r²SCAN gives MoVC in P3m1 a volume of 11.6 Å³ per atom.
r²SCAN gives CoK₂H₇ in No. 111 a volume of 13.7 Å³ per atom.